First-principles data

La$_3$Rh$_4$Ga$_2$ (space group C2/m, No. 12), (010)-oriented surface, 8.4 Å thick film
functional: DFT-PBEsol
E$_{vac}$ − E$_F$: 3.36 eV